DFT results

When Fe3InO6 [Ia-3] is calculated with r2SCAN+U, the unit cell volume (Z = 8) is 887.2 Å³.
When LaYI2Cl4 [C2] is calculated with HSE06 hybrid DFT, the unit cell volume is 687.8 Å³ and the number of formula units Z is 2.
When BePdF4 [C2/c] is calculated with r2SCAN meta-GGA, the unit cell volume is 311.3 Å³, the number of formula units Z is 4 and the volume per atom is 12.97 Å³.
When VNbGe4 [C2/m] is calculated with HSE06 hybrid DFT, the unit cell volume is 182.4 Å³ and the number of formula units Z is 2.
When NaInPCl [P-6m2] is calculated with DFT (PBE), the unit cell volume is 123.6 Å³ and the number of formula units Z is 1.
We ran r2SCAN meta-GGA on BiSb3Te6 [Imm2] and found that its unit cell volume is 649.5 Å³ and its number of formula units Z is 2.
When SnSi2 [I-4m2] is calculated with GFN1-xTB (tight binding), the unit cell volume is 301.7 Å³, the number of atoms in the cell is 12 and the volume per atom is 25.14 Å³.
When CuGaSn [R-3m] is calculated with DFT (PBEsol), the unit cell volume (hexagonal axes) is 337.6 Å³ and the number of atoms in the cell is 18.
When Y2GaAl4Si [Amm2] is calculated with DFT (PBEsol), the unit cell volume is 296.6 Å³ and the number of atoms in the cell is 16.
We ran DFT-LDA on Rb2SeCl6 [Fm-3m] and found that its unit cell volume is 901.2 Å³ and its number of atoms in the cell is 36.
We ran PET-OMat-S (machine-learned potential) on Ba2Sr2Ga12Al3In [I4mm] and found that its unit cell volume is 927.1 Å³ and its number of formula units Z is 2.
We ran DFT (PBEsol) on CdSe2 [Fm-3m] and found that its unit cell volume is 285.0 Å³ and its number of formula units Z is 4.
We ran DFT-LDA on SiAs2CSe5 [P3m1] and found that its unit cell volume is 169.5 Å³ and its number of atoms in the cell is 9.
We ran r2SCAN+rVV10 on C12H8Cl2CuN4 [P2_1/c] and found that its unit cell volume is 616.7 Å³, its number of atoms in the cell is 54 and its volume per atom is 11.42 Å³.
We ran r2SCAN+rVV10 on Cs4Sn3Br12 [R3m] and found that its unit cell volume (hexagonal axes, Z = 3) is 2098 Å³.
When vaterite LuBO3 [C2/c] is calculated with HSE06 hybrid DFT, the unit cell volume is 628.8 Å³ and the number of atoms in the cell is 60.